Computed values

Co5Ni7B4 (P1) / r2SCAN / conventional cell volume: 146.3 Å³ / number of formula units Z: 1
rhombohedral Mo$_{6}$EuS$_{8}$ / PBE / conventional cell volume (hexagonal axes): 846.9 Å³ / number of formula units Z: 3
Hg$_{2}$AgTlS$_{4}$ (I$\bar{4}$2m, No. 121) / r²SCAN+rVV10 / conventional cell volume (16 atoms): 407.0 Å³ / volume per atom: 25.44 Å³
Fe$_{2}$Zn$_{2}$Ba$_{4}$O$_{9}$ (C2, No. 5) / r2SCAN / conventional cell volume (34 atoms): 529.0 Å³